Computed values

| Formula | Space group | Theory | Result |
|---|---|---|---|
| PrCuS2 | P21/c | r²SCAN | volume of the conventional unit cell 325.0 Å³; number of formula units Z 4 |
| Ir3 O8 Ti1 | R-3, #148 | GGA-PBEsol | unit-cell volume (hexagonal axes, Z = 3) 344.2 Å³ |
| N1 Ti4 | Pm-3m, #221 | WC | unit-cell volume 70.22 Å³; number of formula units Z 1 |
| IrSi3As3 | Cmc21 | r²SCAN | cell volume 523.9 Å³; number of atoms in the cell 28 |